Calculated properties

PtHf2N (space group #63) by r2SCAN => DOS(EF) (with SOC) 0.59 per eV per atom, cohesive energy with SOC 6.94 eV atom⁻¹
Ir6WTa (space group #187) by r2SCAN => DOS(EF) (with SOC) 0.41 per eV per atom, cohesive energy with SOC 7.24 eV atom⁻¹
PtAuZn (space group P2/m) by r2SCAN => DOS(EF) (with SOC) 0.23 per eV per atom
Ni15Fe4Sb (space group #123) by r2SCAN => DOS(EF) (with SOC) 0.58 per eV per atom
IrRhPdS4 (space group #74) by r2SCAN => DOS(EF) (with SOC) 0.58 per eV per atom
Al3Ni2Ta (space group #123) by r2SCAN => DOS(EF) (with SOC) 0.36 per eV per atom, cohesive energy with SOC 5.13 eV atom⁻¹
La3Sb2Te (space group Immm) by r²SCAN+rVV10 => DOS(EF) (with SOC) 0.35 per eV per atom
ReTlBr6 (space group #15) by r²SCAN+rVV10 => DOS(EF) (with SOC) 0.42 per eV per atom
SnAu5Si (space group #123) by r2SCAN => DOS(EF) (with SOC) 0.33 per eV per atom
InIrSc (space group #189) by r2SCAN => DOS(EF) (with SOC) 0.63 per eV per atom
RuTcHfSb (space group #216) by r2SCAN => DOS(EF) (with SOC) 0.007 per eV per atom
La2Au3Zn4Ga (space group P-4m2) by r2SCAN => DOS(EF) (with SOC) 0.59 per eV per atom